Calculations on Heusler Rh2CuSn (Fm-3m) with r2SCAN+D4 yield a unit-cell volume of 230.6 Å³, a number of atoms in the cell of 16 and a volume per atom of 14.41 Å³.
Calculations on HgNbSe₃ (P1, No. 1) with r2SCAN+rVV10 yield a unit-cell volume of 2105 Å³ and a number of atoms in the cell of 80.
With r²SCAN, we obtain for Ga₇SiCN₇ (R3m, No. 160) a unit-cell volume (hexagonal axes) of 540.5 Å³ and a number of formula units Z of 3.
With r2SCAN+rVV10, we obtain for wurtzite GaAs a unit-cell volume of 90.00 Å³, a number of formula units Z of 2 and a volume per atom of 22.50 Å³.
Calculations on chalcopyrite CuAlSe2 (I-42d) with rev-vdW-DF2 yield a unit-cell volume (16 atoms) of 350.7 Å³.
Calculations on TiVRu₂ (P4/mmm, No. 123) with LDA yield a unit-cell volume of 53.09 Å³, a number of atoms in the cell of 4 and a volume per atom of 13.27 Å³.
With SevenNet-l3i5 (machine-learned potential), we obtain for La₄Pt₂Pd₂As₃P (C2, No. 5) a unit-cell volume (48 atoms) of 1076 Å³.
Calculations on NaCl₂ (C2/m, No. 12) with r²SCAN yield a unit-cell volume (Z = 4) of 301.3 Å³ and a volume per atom of 25.11 Å³.